rhombohedral Hf3Ni8Ga (space group R3m)
functional: DFT-r2SCAN
field gradient Vzz (Ga): -0.20 ×10²¹ V/m²
field gradient's asymmetry (Ga): 0.00
quadrupole coupling size (Ga): 0.815 MHz
highest NQR line (Ga): 0.407 MHz

hexagonal Bi2Si3O9 (space group P63/m), potassium at the bismuth position, 1 in every 4 substituted
functional: DFT-HSE06
computed widest gap near the Fermi level: 2.337 eV
computed gap between filled and empty levels: 2.224 eV